Computed values

- LaH<sub>2</sub>S<sub>2</sub>Cl [#11]: r²SCAN net moment 0.00 μB per atom
- ThZrI<sub>8</sub> [#82]: HSE06 calculated least direct gap 1.98 eV